With r²SCAN, we obtain for monoclinic Ni1 Pd1 Se3 in P21/m a distance to the convex hull of 124 meV per atom, a cohesive energy of 3.50 eV per atom, a total DOS at the Fermi energy of 0.41 per eV per atom, a band value of the electronic specific heat coefficient of 4.80 mJ/(mol K²) and a mass density of 6.47 g/cm^3.
With r²SCAN, we obtain for orthorhombic Ba3 Pt3 Zn2 in Cmcm a distance to the convex hull of 54 meV per atom, a cohesive energy of 3.99 eV per atom, a total DOS at the Fermi energy of 0.45 per eV per atom, a band value of the electronic specific heat coefficient of 8.48 mJ/(mol K²), a mass density of 8.61 g/cm^3 and a formation energy with SOC of -0.681 eV per atom.
With r²SCAN+rVV10, we obtain for orthorhombic Bi1 Hg2 K2 in Immm a distance to the convex hull of 13 meV per atom, a cohesive energy of 1.54 eV per atom, a total DOS at the Fermi energy of 0.27 per eV per atom, a band value of the electronic specific heat coefficient of 3.15 mJ/(mol K²), a mass density of 6.85 g/cm^3 and a formation energy with SOC of -0.380 eV per atom.
Calculations on orthorhombic ordered Ta0.75Nb0.25C in Cmmm with r²SCAN yield a distance to the convex hull of 9 meV per atom, a cohesive energy of 8.27 eV per atom, a total DOS at the Fermi energy of 0.31 per eV per atom, a band value of the electronic specific heat coefficient of 1.44 mJ/(mol K²), a mass density of 12.74 g/cm^3 and a formation energy with SOC of -0.672 eV per atom.